Computed values

Within PBEsol+DMFT, Ba₂TiNbO₆ (barium titanium niobium oxide) (space group Fm3̄m, cubic) (at p = 4 GPa) is found to have an electronic heat capacity coefficient γ of 8.42 mJ/(mol K²).
Within PBEsol+DMFT, WIr2Co (space group Amm2) is found to have an electronic heat capacity coefficient γ of 11.436 mJ/(mol K²).